First-principles data

phosphorus oxynitride (PON) [I2$_1$2$_1$2$_1$] was studied in DFT-r2SCAN, where its density equals 2.71 g/cm³, its energy above competing phases equals -56 meV/atom and its cohesive energy equals 4.96 eV/atom.
NaGdPo$_2$ [R-3m] was studied in r²SCAN+rVV10, where its largest spin moment within a sphere equals 7.05 μB.
Hf$_2$AlSn [P2$_1$/m] was studied in DFT-r2SCAN, where its volume equals 21 Å³ per atom.
Y2CuP [Amm2] was studied in DFT-r2SCAN, where its net moment equals 0.2 μB per atom.
BaAlBr$_6$ [Fm-3m] (using the CaAlBr$_6$ cell parameters) was studied in AM05, where its density of states within about 0.2 eV of the Fermi level equals 0.980 states/eV per atom.
Rb$_2$SrZrSe$_4$ [P2/m] was studied in r²SCAN+rVV10 shifted to the HSE06 gap, where its refractive index at long wavelengths equals 2.39, its electronic permittivity equals 5.72, its refractive index at 589 nm equals 2.67, its birefringence at long wavelengths equals 0.209, its birefringence at 589 nm equals 0.346 and its onset of direct absorption at 1 per μm equals 1.84 eV.
IrPO4 [Imma] was studied in DFT-r2SCAN, where its Fröhlich coupling α of the holes equals 1.80, its binding of the holes' large polaron equals 164.6 meV and its mean energy of the longitudinal polar phonons equals 90 meV.
Li$_3$Hg$_2$In$_3$Se$_8$ [P-4] was studied in TASK, where its mean electron mass equals 0.24 electron masses.